Formula, Symmetry, Case, Method, Remark, Result
Sc₂TeSe₂, "Immm, #71", "neutral Sc-site vacancy, Sc-rich", r²SCAN+rVV10, -, defect formation energy 6.28 eV
CsPbHoCl6, P312, -, r²SCAN+rVV10, -, number of electrons in occupied 3p states per Cl atom 5.5; occupied Cl 3p band centre relative to the VBM -1.61 eV
K2MgH4, I4/mmm, Cu on Mg's site, r²SCAN with HSE06 band edges, further charges may be stable, "E_ZPL (hole capture, initial charge 0) 2.42 eV; relaxation energy E_rel (hole capture, initial charge 0) 1.65 eV"
Hf₂Nb₃V₃S₁₂, "P1, #1", -, LDA, doubtful, conduction-band effective mass 1.31 mₑ